DFT results

PbSn(BO3)2 in R-3c
functional: DFT-r2SCAN
cell volume (hexagonal axes): 728.4 Å³
number of atoms in the cell: 60

rock-salt SrTe
functional: DFT-HSE06
unit cell volume (8 atoms): 300.6 Å³
volume per atom: 37.58 Å³

AgPdSn in F-43m
functional: rSCAN
conventional cell volume: 247.6 Å³
number of atoms in the cell: 12

MgB16N16 in R3m
functional: DFT-r2SCAN
cell volume (hexagonal axes): 602.9 Å³
number of formula units Z: 3
volume per atom: 6.090 Å³